With r2SCAN+rVV10, we obtain for Al0.56P0.24Si0.13La0.07O1.81 glass (remark: a learned potential made the glass) a Cahill-Pohl minimum thermal conductivity at 300 K of 1.1 W/(m K), a Cahill-Pohl minimum thermal conductivity at high temperature of 1.3 W/(m K), a longitudinal speed of sound of 6.17 km/s and a transverse speed of sound of 3.41 km/s.
With r2SCAN+rVV10, we obtain for Se0.4S0.23Sb0.21Ge0.16 glass (remark: a learned potential made the glass; its conductivities tend to be high) a Cahill-Pohl minimum thermal conductivity at 300 K of 0.28 W/(m K), a Cahill-Pohl minimum thermal conductivity at high temperature of 0.28 W/(m K), a longitudinal speed of sound of 2.33 km/s and a transverse speed of sound of 1.26 km/s.
Calculations on S0.5Te0.26Ge0.24 glass with r2SCAN+rVV10 (remark: a learned potential made the glass; its conductivities tend to be high) yield a Cahill-Pohl minimum thermal conductivity at 300 K of 0.27 W/(m K), a Cahill-Pohl minimum thermal conductivity at high temperature of 0.28 W/(m K), a longitudinal speed of sound of 2.33 km/s and a transverse speed of sound of 1.29 km/s.
Calculations on Si0.51Ca0.31P0.18O1.78 glass with r2SCAN+rVV10 (remark: a learned potential made the glass) yield a Cahill-Pohl minimum thermal conductivity at 300 K of 0.95 W/(m K), a Cahill-Pohl minimum thermal conductivity at high temperature of 1.1 W/(m K), a longitudinal speed of sound of 5.21 km/s and a transverse speed of sound of 2.97 km/s.